{"formula": "C14H20CuF12N2O2", "sg": "No. 13", "xc": "DD-RSH-CAM", "calculated band gap [eV]": 9.42}
{"formula": "cubic Y2O3", "sg": "Ia-3", "case": "Al on Y's site next to Ge on Y's site", "xc": "HSE06", "net spin moment (charge +2) [μB]": 1}